crystal; symmetry; functional; result
Ir4PdIn5; P4/mmm; DFT-r2SCAN; "Pd 4d PDOS at EF (states/eV/Pd atom) 0.17; Ir 5d PDOS at EF (states/eV/Ir atom) 0.40; In 5s PDOS at EF (states/eV/In atom) 0.025; In 5p PDOS at EF (states/eV/In atom) 0.15"
Sc3Pt4In; Pmma; DFT-r2SCAN; "Sc 3d PDOS at EF (states/eV/Sc atom) 0.46; Pt 5d PDOS at EF (states/eV/Pt atom) 0.23; In 5s PDOS at EF (states/eV/In atom) 0.074; In 5p PDOS at EF (states/eV/In atom) 0.35"
MnCo; Pmm2; DFT-r2SCAN; "Mn 3d PDOS at EF (states/eV/Mn atom) 0.36; Co 3d PDOS at EF (states/eV/Co atom) 0.62"
NH4AgCl3; P-4m2; DFT-r2SCAN; "Ag 4d PDOS at EF (states/eV/Ag atom) 0.42; N 2p PDOS at EF (states/eV/N atom) 0.00; H 1s PDOS at EF (states/eV/H atom) 0.00; Cl 3p PDOS at EF (states/eV/Cl atom) 0.25"
La4IrAsTe2; P2/m; r2SCAN+rVV10; Te 5p PDOS at EF (states/eV/Te atom) 0.081
TaSb2; I4/mcm; DFT-r2SCAN; "Ta 5d PDOS at EF (states/eV/Ta atom) 1.01; Sb 5s PDOS at EF (states/eV/Sb atom) 0.044; Sb 5p PDOS at EF (states/eV/Sb atom) 0.23"
Ba4SbTe2; I4_1/amd; r2SCAN+rVV10; "Ba 5d PDOS at EF (states/eV/Ba atom) 0.37; Sb 5s PDOS at EF (states/eV/Sb atom) 0.001; Sb 5p PDOS at EF (states/eV/Sb atom) 0.012; Te 5s PDOS at EF (states/eV/Te atom) 0.010; Te 5p PDOS at EF (states/eV/Te atom) 0.013"
Sc4SnAsTe2; P2/m; DFT-r2SCAN; "Sc 3d PDOS at EF (states/eV/Sc atom) 0.57; Sn 5s PDOS at EF (states/eV/Sn atom) 0.002; Sn 5p PDOS at EF (states/eV/Sn atom) 0.096; As 4s PDOS at EF (states/eV/As atom) 0.003; As 4p PDOS at EF (states/eV/As atom) 0.040; Te 5s PDOS at EF (states/eV/Te atom) 0.002"
Ca2Pd6BAs; Pmmn; DFT-r2SCAN; "Ca 3d PDOS at EF (states/eV/Ca atom) 0.17; Pd 4d PDOS at EF (states/eV/Pd atom) 0.21; B 2p PDOS at EF (states/eV/B atom) 0.45; As 4s PDOS at EF (states/eV/As atom) 0.020; As 4p PDOS at EF (states/eV/As atom) 0.49"
MoPt2Ge2Si; Pmc2_1; DFT-r2SCAN; "Mo 4d PDOS at EF (states/eV/Mo atom) 0.49; Pt 5d PDOS at EF (states/eV/Pt atom) 0.13; Ge 4s PDOS at EF (states/eV/Ge atom) 0.021; Ge 4p PDOS at EF (states/eV/Ge atom) 0.098; Si 3p PDOS at EF (states/eV/Si atom) 0.14"
Ca4Al5Ge6; Cmc2_1; DFT-r2SCAN; "Ca 3d PDOS at EF (states/eV/Ca atom) 0.14; Al 3p PDOS at EF (states/eV/Al atom) 0.14; Ge 4s PDOS at EF (states/eV/Ge atom) 0.047; Ge 4p PDOS at EF (states/eV/Ge atom) 0.11"
ScIr3Si7; R-3c; DFT-r2SCAN; "Sc 3d PDOS at EF (states/eV/Sc atom) 0.091; Ir 5d PDOS at EF (states/eV/Ir atom) 0.029; Si 3p PDOS at EF (states/eV/Si atom) 0.020"
Rb3Cd4F12; Im-3m; DFT-r2SCAN; "Cd 4d PDOS at EF (states/eV/Cd atom) 0.38; F 2p PDOS at EF (states/eV/F atom) 0.37"
LaMgPd2Ge2; P-3m1; DFT-r2SCAN; "La 5d PDOS at EF (states/eV/La atom) 0.78; La 4f PDOS at EF (states/eV/La atom) 0.098; Pd 4d PDOS at EF (states/eV/Pd atom) 0.29; Ge 4s PDOS at EF (states/eV/Ge atom) 0.026; Ge 4p PDOS at EF (states/eV/Ge atom) 0.61"
V2Ru3Pt3; Pmmm; DFT-r2SCAN; "V 3d PDOS at EF (states/eV/V atom) 0.52; Ru 4d PDOS at EF (states/eV/Ru atom) 0.57; Pt 5d PDOS at EF (states/eV/Pt atom) 0.26"
Y6InAs2Se3; C2/m; r2SCAN+rVV10; "Y 4d PDOS at EF (states/eV/Y atom) 0.42; In 5s PDOS at EF (states/eV/In atom) 0.004; In 5p PDOS at EF (states/eV/In atom) 0.37; As 4s PDOS at EF (states/eV/As atom) 0.003; As 4p PDOS at EF (states/eV/As atom) 0.065; Se 4p PDOS at EF (states/eV/Se atom) 0.060"
MgCuAl2; Cmcm; DFT-r2SCAN; "Cu 3d PDOS at EF (states/eV/Cu atom) 0.051; Al 3p PDOS at EF (states/eV/Al atom) 0.30"
YAg2Au4Al; R-3m; DFT-r2SCAN; "Y 4d PDOS at EF (states/eV/Y atom) 0.58; Ag 4d PDOS at EF (states/eV/Ag atom) 0.043; Au 5d PDOS at EF (states/eV/Au atom) 0.055; Al 3p PDOS at EF (states/eV/Al atom) 0.27"
VCoRh2; P4/mmm; DFT-r2SCAN; "V 3d PDOS at EF (states/eV/V atom) 0.64; Co 3d PDOS at EF (states/eV/Co atom) 0.93; Rh 4d PDOS at EF (states/eV/Rh atom) 0.34"
Y16Mg3Ir4Al; R3m; DFT-r2SCAN; "Y 4d PDOS at EF (states/eV/Y atom) 0.94; Ir 5d PDOS at EF (states/eV/Ir atom) 0.18; Al 3p PDOS at EF (states/eV/Al atom) 0.39"
Li4La3Ge4; Immm; DFT-r2SCAN; "La 5d PDOS at EF (states/eV/La atom) 0.39; La 4f PDOS at EF (states/eV/La atom) 0.063; Ge 4s PDOS at EF (states/eV/Ge atom) 0.008; Ge 4p PDOS at EF (states/eV/Ge atom) 0.38"
Sc3Rh4Bi; R-3m; DFT-r2SCAN; "Sc 3d PDOS at EF (states/eV/Sc atom) 0.26; Rh 4d PDOS at EF (states/eV/Rh atom) 0.46; Bi 6s PDOS at EF (states/eV/Bi atom) 0.040; Bi 6p PDOS at EF (states/eV/Bi atom) 0.38"
Pt2Cu5Ge; Pbam; DFT-r2SCAN; "Pt 5d PDOS at EF (states/eV/Pt atom) 0.36; Cu 3d PDOS at EF (states/eV/Cu atom) 0.13; Ge 4s PDOS at EF (states/eV/Ge atom) 0.093; Ge 4p PDOS at EF (states/eV/Ge atom) 0.50"
Nb3Fe; P2_1/m; DFT-r2SCAN; "Nb 4d PDOS at EF (states/eV/Nb atom) 0.63; Fe 3d PDOS at EF (states/eV/Fe atom) 0.69"